{"formula": "MgAl2TiO6", "sg": "No. 146", "xc": "r2SCAN", "powder SHG coefficient [pm/V]": 3.17, "maximum second-order NLO coefficient d for co-polarized fundamental and SH waves [pm/V]": 4.16, "Miller coefficient [pm/V]": 0.133}
{"formula": "ordered Mg0.5Hg0.5S", "sg": "No. 26", "xc": "r2SCAN", "powder SHG coefficient [pm/V]": 10.3, "maximum second-order NLO coefficient d for co-polarized fundamental and SH waves [pm/V]": 18.9, "Miller coefficient [pm/V]": 0.114}
{"formula": "Ba2MgAsP", "sg": "No. 36", "xc": "r2SCAN", "powder SHG coefficient [pm/V]": 13.2, "maximum second-order NLO coefficient d for co-polarized fundamental and SH waves [pm/V]": 28.3, "Miller coefficient [pm/V]": 0.042}
{"formula": "La4Ge3S12", "sg": "R3c", "xc": "r2SCAN", "powder SHG coefficient [pm/V]": 5.95, "maximum second-order NLO coefficient d for co-polarized fundamental and SH waves [pm/V]": 9.08, "Miller coefficient [pm/V]": 0.037}
{"formula": "orthorhombic LiGaS2", "xc": "r2SCAN", "powder SHG coefficient [pm/V]": 4.83, "maximum second-order NLO coefficient d for co-polarized fundamental and SH waves [pm/V]": 9.48, "Miller coefficient [pm/V]": 0.109}
{"formula": "half-Heusler LiMgBi", "xc": "r2SCAN", "powder SHG coefficient [pm/V]": 65.7, "maximum second-order NLO coefficient d for co-polarized fundamental and SH waves [pm/V]": 89.7, "refr. index": 3.123, "Miller coefficient [pm/V]": 0.098}
{"formula": "K2NdP5O15", "sg": "No. 9", "xc": "r2SCAN", "powder SHG coefficient [pm/V]": 0.11, "maximum second-order NLO coefficient d for co-polarized fundamental and SH waves [pm/V]": 0.19, "Miller coefficient [pm/V]": 0.034}
{"formula": "ScInS3", "sg": "No. 36", "xc": "r2SCAN", "powder SHG coefficient [pm/V]": 12.2, "maximum second-order NLO coefficient d for co-polarized fundamental and SH waves [pm/V]": 17.4, "Miller coefficient [pm/V]": 0.087}
{"formula": "CaZn2TeO6", "sg": "No. 146", "xc": "r2SCAN", "powder SHG coefficient [pm/V]": 1.61, "maximum second-order NLO coefficient d for co-polarized fundamental and SH waves [pm/V]": 2.30, "Miller coefficient [pm/V]": 0.072}
{"formula": "ordered Ge0.1875Si0.8125", "sg": "No. 1", "xc": "r2SCAN", "powder SHG coefficient [pm/V]": 0.50, "maximum second-order NLO coefficient d for co-polarized fundamental and SH waves [pm/V]": 1.04, "Miller coefficient [pm/V]": 0.000}
{"formula": "ScAs3O9", "sg": "No. 9", "xc": "r2SCAN", "powder SHG coefficient [pm/V]": 1.40, "maximum second-order NLO coefficient d for co-polarized fundamental and SH waves [pm/V]": 2.24, "Miller coefficient [pm/V]": 0.172}
{"formula": "SrAg2F8", "sg": "No. 97", "xc": "r2SCAN", "powder SHG coefficient [pm/V]": 0.00, "maximum second-order NLO coefficient d for co-polarized fundamental and SH waves [pm/V]": 0.00}
{"formula": "RbHSeO4", "sg": "No. 1", "xc": "r2SCAN", "powder SHG coefficient [pm/V]": 0.55, "maximum second-order NLO coefficient d for co-polarized fundamental and SH waves [pm/V]": 0.99, "Miller coefficient [pm/V]": 0.215}
{"formula": "ordered Mg0.5Cd0.5Te", "sg": "No. 8", "xc": "r2SCAN", "powder SHG coefficient [pm/V]": 24.2, "maximum second-order NLO coefficient d for co-polarized fundamental and SH waves [pm/V]": 33.8, "Miller coefficient [pm/V]": 0.190}
{"formula": "C12H24Br2CaN6O7", "sg": "No. 5", "xc": "r2SCAN", "powder SHG coefficient [pm/V]": 0.32, "maximum second-order NLO coefficient d for co-polarized fundamental and SH waves [pm/V]": 0.58, "Miller coefficient [pm/V]": 0.080}
{"formula": "ordered CuGa0.5Al0.5Te2", "sg": "No. 82", "xc": "r2SCAN", "powder SHG coefficient [pm/V]": 88.2, "maximum second-order NLO coefficient d for co-polarized fundamental and SH waves [pm/V]": 121, "Miller coefficient [pm/V]": 0.121}
{"formula": "Ba2MgSbAs", "sg": "No. 36", "xc": "r2SCAN", "powder SHG coefficient [pm/V]": 10.8, "maximum second-order NLO coefficient d for co-polarized fundamental and SH waves [pm/V]": 18.2, "Miller coefficient [pm/V]": 0.026}
{"formula": "Mg(IO3)2", "sg": "No. 4", "xc": "r2SCAN", "powder SHG coefficient [pm/V]": 8.19, "maximum second-order NLO coefficient d for co-polarized fundamental and SH waves [pm/V]": 10.1, "Miller coefficient [pm/V]": 0.558}
{"formula": "Zn2InTaN4", "sg": "Pmn21", "xc": "r2SCAN", "powder SHG coefficient [pm/V]": 8.93, "maximum second-order NLO coefficient d for co-polarized fundamental and SH waves [pm/V]": 14.1, "Miller coefficient [pm/V]": 0.065}
{"formula": "BeCdSi2As4", "sg": "No. 82", "xc": "r2SCAN", "powder SHG coefficient [pm/V]": 60.2, "maximum second-order NLO coefficient d for co-polarized fundamental and SH waves [pm/V]": 82.2, "Miller coefficient [pm/V]": 0.066}
{"formula": "LiScP2O7", "sg": "No. 4", "xc": "r2SCAN", "powder SHG coefficient [pm/V]": 0.63, "maximum second-order NLO coefficient d for co-polarized fundamental and SH waves [pm/V]": 0.88, "Miller coefficient [pm/V]": 0.136}
{"formula": "CuAl5Te8", "sg": "No. 5", "xc": "r2SCAN", "powder SHG coefficient [pm/V]": 31.6, "maximum second-order NLO coefficient d for co-polarized fundamental and SH waves [pm/V]": 46.1, "Miller coefficient [pm/V]": 0.104}
{"formula": "Ga2TeS2", "sg": "No. 109", "xc": "r2SCAN", "powder SHG coefficient [pm/V]": 5.95, "maximum second-order NLO coefficient d for co-polarized fundamental and SH waves [pm/V]": 11.1, "Miller coefficient [pm/V]": 0.047}
{"formula": "BaSrMgTeO6", "sg": "No. 216", "xc": "r2SCAN", "powder SHG coefficient [pm/V]": 0.34, "maximum second-order NLO coefficient d for co-polarized fundamental and SH waves [pm/V]": 0.46, "refr. index": 1.898, "Miller coefficient [pm/V]": 0.019}
{"formula": "AgMgInF6", "sg": "P42nm", "xc": "r2SCAN", "powder SHG coefficient [pm/V]": 0.70, "maximum second-order NLO coefficient d for co-polarized fundamental and SH waves [pm/V]": 0.80, "Miller coefficient [pm/V]": 0.292}
{"formula": "ordered In0.2Al0.8Sb", "sg": "No. 44", "xc": "r2SCAN", "powder SHG coefficient [pm/V]": 73.7, "maximum second-order NLO coefficient d for co-polarized fundamental and SH waves [pm/V]": 104, "Miller coefficient [pm/V]": 0.078}
{"formula": "C4H12BKO12Sr", "sg": "No. 1", "xc": "r2SCAN", "powder SHG coefficient [pm/V]": 0.51, "maximum second-order NLO coefficient d for co-polarized fundamental and SH waves [pm/V]": 0.97, "Miller coefficient [pm/V]": 0.175}
{"formula": "TeSe3O", "sg": "No. 1", "xc": "r2SCAN", "powder SHG coefficient [pm/V]": 54.1, "maximum second-order NLO coefficient d for co-polarized fundamental and SH waves [pm/V]": 97.9, "Miller coefficient [pm/V]": 0.118}